DFT results

r²SCAN gives an YThCo4B4(103) slab in #123 (spin-unpolarized) a work function φ of 3.72 eV.
r²SCAN+U predicts that NiFeGaO4 in #74 (evaluated at temperature T = 600 K) has an a-axis κph within one 100 nm crystallite of 6.6 W m⁻¹ K⁻¹, an intragranular κ_lat along the b axis (grain size 100 nm) of 7.5 W m⁻¹ K⁻¹ and a lattice thermal conductivity along the c axis within a single 100 nm grain of 6.9 W m⁻¹ K⁻¹.
HSE06 + SOC gives CdGa4Sb4S in #160 a Seebeck coefficient S of the undoped material at 300 K of -293 uV/K, a Seebeck coefficient S of the undoped material at 600 K of -191 uV/K and a Seebeck coefficient S of the undoped material at 900 K of -160 uV/K.
r²SCAN+rVV10 predicts that La6AgSe5 in #12 has a CIELAB lightness of 56, a redness (a*) of 31, a color parameter b* of -2 and a CIE 1976 a,b chroma of 31.
r²SCAN+rVV10 predicts that La3AuS6 in #2 has a computed band gap of 1.16 eV.
HSE predicts that the Sr_Si defect in 4H-carborundum (on the 2a site, fractional coordinates 0, 0, 0) has a PL band width W(300 K) for hole capture by the -2 state of 0.43 eV.
r²SCAN+rVV10 gives Ba2Ni2Si in #166 a barium 5p occupation number per atom of 6.0, a Ba 5p-band center vs. EF (occupied states) of -14.22 eV, a nickel 3d occupation number per atom of 9.0, a Ni 3d-band center vs. EF (occupied states) of -2.02 eV, a silicon 3p occupation number per atom of 3.6 and a Si 3p-band center vs. EF (occupied states) of -3.40 eV.
r²SCAN+rVV10 predicts that YNbGe in #129 has a formation energy from the elements of -0.77 eV/atom.
HSE predicts that C3H6Cl4N3O2P3 in #36 has a computed minimum vertical gap between the valence and conduction bands of 5.77 eV and a computed band gap in the presence of spin-orbit coupling of 5.77 eV.
r²SCAN+rVV10 predicts that Mn substituting for V in Ti2VMoC4 in R3m (1 in 4) has a density of states N(E) averaged over approximately EF ± 0.4 eV of 0.326 states/eV per atom, a spin polarization near the Fermi level of 5.66 % and a largest on-site spin moment of 2.541 μB.
r²SCAN gives LaGe3 in #166 a volume of 22.0 Å³/atom.
r²SCAN+rVV10 predicts that the C15 MgCu2(111)/CrB-type NiB(110) interface, coincidence cell 4 has a work of separation of 3.04 J m⁻², a shortest interatomic distance across the interface of 2.18 Å and a work function difference (MgCu2 minus NiB) of -0.265 eV.